| formula | symmetry | theory | remark | result |
|---|---|---|---|---|
| NaCdZnF6 | P42nm | DFT-HSE06 | - | maximum absolute local magnetic moment on Zn (atomic-sphere integration) 0.24 Bohr magnetons; maximum absolute local magnetic moment on F (atomic-sphere integration) 0.20 Bohr magnetons |
| MgNi$_3$P$_4$O$_{14}$ | P2$_1$/c, No. 14 | DFT-HSE06 | - | maximum absolute local magnetic moment on Ni (atomic-sphere integration) 1.74 Bohr magnetons |
| RuCa$_2$N$_2$ | C2/m, No. 12 | DFT-HSE06 | - | maximum absolute local magnetic moment on Ru (atomic-sphere integration) 0.83 Bohr magnetons; maximum absolute local magnetic moment on N (atomic-sphere integration) 0.20 Bohr magnetons |
| CrGe$_2$F$_6$ | C2/c, No. 15 | DFT-HSE06 | - | maximum absolute local magnetic moment on Cr (atomic-sphere integration) 3.12 Bohr magnetons |
| ScCoSr$_2$AsO$_3$ | P4/nmm, No. 129 | DFT-HSE06 | - | maximum absolute local magnetic moment on Co (atomic-sphere integration) 1.28 Bohr magnetons; maximum absolute local magnetic moment on As (atomic-sphere integration) 0.13 Bohr magnetons |
| VMgCsCl$_6$ | C2, No. 5 | DFT-HSE06 | - | maximum absolute local magnetic moment on V (atomic-sphere integration) 1.75 Bohr magnetons |
| MnCdI$_4$ | C2/m, No. 12 | DFT-HSE06 | - | maximum absolute local magnetic moment on Mn (atomic-sphere integration) 4.64 Bohr magnetons |
| Ti$_2$Cu$_2$Tb$_2$Ba$_2$O$_{11}$ | P4/mmm, No. 123 | DFT-HSE06 | 4f moments left out | maximum absolute local magnetic moment on Cu (atomic-sphere integration) 0.68 Bohr magnetons |
| PbCu$_2$Te$_2$O$_6$Cl$_2$ | P2$_1$, No. 4 | DFT-HSE06 | - | maximum absolute local magnetic moment on Cu (atomic-sphere integration) 0.73 Bohr magnetons |
| NiMgP$_4$O$_{12}$ | C2/c, No. 15 | DFT-HSE06 | - | maximum absolute local magnetic moment on Ni (atomic-sphere integration) 1.75 Bohr magnetons |
| CuC$_6$H$_8$O$_4$·2H$_2$O | P-1, No. 2 | DFT-HSE06 | - | maximum absolute local magnetic moment on Cu (atomic-sphere integration) 0.76 Bohr magnetons |
| CsCdPdBr6 | C2 | DFT-HSE06 | - | maximum absolute local magnetic moment on Pd (atomic-sphere integration) 0.52 Bohr magnetons; maximum absolute local magnetic moment on Br (atomic-sphere integration) 0.15 Bohr magnetons |
| KLi6WO6 | R-3m | DFT-HSE06 | - | maximum absolute local magnetic moment on W (atomic-sphere integration) 0.46 Bohr magnetons |
| NiNa$_2$Cl$_2$F$_2$ | C2/m, No. 12 | DFT-HSE06 | - | maximum absolute local magnetic moment on Ni (atomic-sphere integration) 1.69 Bohr magnetons |
| γII-MnLi$_2$SiO$_4$ | - | DFT-HSE06 | - | maximum absolute local magnetic moment on Mn (atomic-sphere integration) 4.09 Bohr magnetons |
| Cu$_3$Ag$_2$F$_8$ | C2/m, No. 12 | DFT-HSE06 | - | maximum absolute local magnetic moment on Cu (atomic-sphere integration) 0.83 Bohr magnetons |